compound & space group & method & zero-frequency electronic refractive index & ε$_{∞}$ & n at 589 nm & long-wavelength refractive-index anisotropy & double refraction for 589 nm light & V-number \\
\hline
CsScS$_{2}$ & R-3m, no. 166 & r²SCAN+rVV10 shifted to the HSE06 gap & 2.30 & 5.28 & 2.43 & 0.084 & 0.115 & 12 \\